DFT results

* MgPt5Au2 in I4/mmm: r2SCAN meta-GGA enthalpy of formation -0.29 eV per atom
* double perovskite Cs2TlAgBr6: r2SCAN+rVV10 enthalpy of formation -1.22 eV per atom
* CaGe2S3 in P-3m1: RPA@r2SCAN enthalpy of formation -0.89 eV per atom
* Ti6TeS in Pm: DFT-LDA (remark: doubtful: it includes the strain energy of another functional's geometry) enthalpy of formation -0.65 eV per atom
* AgAlSi2O6 in C2/c: r2SCAN meta-GGA enthalpy of formation -2.64 eV per atom
* 2H-aluminum nitride: GGA-PBEsol enthalpy of formation -1.47 eV per atom [experimental value: formation enthalpy = -80 kcal/mol (291 K)]
* BaHgS2 in Pmc21: PBE0 enthalpy of formation -1.35 eV per atom
* CsNaMg2SbAs in Imm2: GGA-PBEsol enthalpy of formation -0.57 eV per atom
* Cd3Sn3BiAs2Sb3 in Cm: rev-vdW-DF2 enthalpy of formation 0.01 eV per atom
* Tl2InWO3F3 in R3: GGA-PBEsol enthalpy of formation -1.87 eV per atom
* Ni3Ga2Sb4 in P21/c: r2SCAN+rVV10 enthalpy of formation -0.16 eV per atom
* KGaV2O7 in P21/c: r2SCAN+U enthalpy of formation -2.35 eV per atom